When Sb2S3 (R-3m) is calculated with optB88-vdW, the unit cell volume (hexagonal axes, Z = 3) is 377.5 Å³. We ran r2SCAN+rVV10 on Ag₂CdSnS₄ (I-42m, tetragonal) and found that its volume of the conventional unit cell (Z = 2) is 386.9 Å³. When PdPtSb₂ (P-3m1, trigonal) is calculated with PET-OMat-S (machine-learned potential), the cell volume (4 atoms) is 85.12 Å³. When Ca7MgZn2 (I4/mmm) is calculated with DFT (r2SCAN), the unit cell volume (20 atoms) is 683.2 Å³. We ran DFT (r2SCAN) on Li₅YS₄ (P2/m, monoclinic) and found that its conventional cell volume is 174.4 Å³ and its number of atoms in the cell is 10. We ran r2SCAN+U+rVV10 on Mn3IBr7 (Cm) and found that its unit cell volume (22 atoms) is 625.0 Å³. We ran AM05 on hexagonal Laves phase CaMg₂ and found that its unit cell volume is 333.4 Å³ and its number of atoms in the cell is 12. We ran DFT (r2SCAN) on TaZn2 (I4/mmm) and found that its conventional cell volume is 90.29 Å³ and its number of formula units Z is 2. When MgSF (C2/m) is calculated with DFT (r2SCAN), the unit cell volume (Z = 4) is 203.0 Å³. When TiAl (P-6m2, hexagonal) is calculated with DFT (LDA), the cell volume is 31.54 Å³ and the number of atoms in the cell is 2. When WFeZn₂ (P4/mmm, tetragonal) is calculated with PET-OMat-S (machine-learned potential), the unit-cell volume (4 atoms) is 56.29 Å³. We ran GFN1-xTB (tight binding) on B1 GaP and found that its volume of the unit cell is 149.0 Å³, its number of atoms in the cell is 8 and its volume per atom is 18.63 Å³. We ran DFT-PBEsol on Co₃Zn₃C (Fd-3m, cubic) and found that its unit cell volume (112 atoms) is 1168 Å³. We ran r2SCAN+U on BiCrO₄ (I4₁/a, tetragonal) and found that its volume of the unit cell is 302.6 Å³ and its number of atoms in the cell is 24. We ran rev-vdW-DF2 on Sn₂TeO₆ (P-31m, trigonal) and found that its unit cell volume (9 atoms) is 128.1 Å³. We ran r2SCANh on Lu₃GeNb₃WO₁₆ (P1, triclinic) and found that its volume of the unit cell (Z = 1) is 286.8 Å³ and its volume per atom is 11.95 Å³.